Experiment gives ZrSiO4 (phase not stated) a Poisson's ratio of 0.25 (298 K). Experiment gives ZrSiO4 (zircon (metamict)) a transverse speed of sound of 4.086 km/s (298 K, metamict, radiation-damaged; Hill average, ultrasonic pulse). Experiment gives ZrSiO4 (zircon, I41/amd) a Debye temperature of 725 K (from elastic constants set iii). Experiment gives ZrSiO4 (zircon, metamict) a longitudinal speed of sound of 8.308 km/s (single crystal, 298 K, metamict (radiation-damaged), Hill average from single-crystal elastic constants, ultrasonic pulse). With DFT (PBEsol), we obtain for reidite (ZrSiO4) in I41/a an elastic stiffness constant C$_{33}$ of 342.3 GPa, an elastic stiffness constant C$_{44}$ of 94.72 GPa, a Poisson's ratio (Hill) of 0.304, an isotropic aggregate V$_P$ of 8.679 km s⁻¹, a transverse sound velocity v$_t$ of the polycrystalline aggregate of 4.608 km s⁻¹ and a θ$_D$ from the mean sound velocity of 716.7 K.

With DFT (PBEsol), we obtain for HfWRuC in No. 187 a lowest zone-center optical phonon frequency (negative if imaginary) of 47.79 cm⁻¹.

Calculations on Ba$_2$N in No. 166 with vdW-DF3-opt2 yield a computed isolated monolayer bandgap of 0.00 eV.

With DFT (PBEsol), we obtain for Fe$_2$Mn in No. 139 (remark: doubtful) an enthalpy of formation of 0.01 eV atom⁻¹.

Calculations on Mn3NiPt2Sb3 in Imm2 with DFT (r2SCAN) yield a V/N of 19.0 Å^3/atom.

Calculations on GaBP2 in R3m (+5.4% shear strain between [0001] and [1-100]) with DFT (PBEsol) yield a bulk modulus K of 110 GPa.

Calculations on SiTe$_2$ in No. 21 with r2SCAN+rVV10 yield a net spin moment of 0.00 μB/atom.

When CaF2 (Fm-3m) at ambient pressure is measured, the thermal conductivity is 9.7 W/(m K) (Kodak Irtran 3). With DFT (PBEsol), we obtain for CaF2 in Fm-3m (at 20 GPa) a lowest zone-center optical phonon frequency (negative if imaginary) of 367.4 cm⁻¹, a direction-averaged lattice contribution to the thermal conductivity at 300 K of 32.87 W m-1 K-1 and an isotopically pure lattice thermal conductivity κ$_{pure}$ at 300 K, averaged over x, y and z of 33.35 W m-1 K-1.